Computed values

Ga₁₂TeS₁₁ (P31m, No. 157) / HSE06+D3 / calculated band gap 2.08 eV
URa₂K₃O₆ (C2/m, No. 12) / HSE06 / calculated band gap 3.06 eV
Nb₄Zr (R3̄m, No. 166) / HSE12 / calculated band gap 0.00 eV
PbZnSnS3 (P3m1), on the lattice of PbCdSnS3 / HSE06 / calculated band gap 0.74 eV